DFT results

4H-SiC, H(i)–Cl(C) complex; DFT-HSE06; defect magnetic moment μ in the q = +2 state 0 μ_B; defect magnetic moment μ in the q = +1 state 1 μ_B; defect magnetic moment μ in the q = 0 state 0 μ_B; defect magnetic moment μ in the q = -1 state 1 μ_B